Calculated properties

r2SCAN+rVV10 predicts that C12H11BrO4 [P-1] has a first-order pressure coefficient of the electronic gap of -151 meV/GPa, a calculated change in band gap per unit volumetric strain of 1.89 eV, a calculated hydrostatic deformation potential of the lowest direct gap (dE/d ln V) of 1.89 eV and a K of 12.6 GPa.
DFT-r2SCAN predicts that GeIrS [P21/c] has a first-order pressure coefficient of the electronic gap of 1.7 meV/GPa, a calculated change in band gap per unit volumetric strain of -0.26 eV, a calculated hydrostatic deformation potential of the lowest direct gap (dE/d ln V) of -2.52 eV and a K of 156 GPa.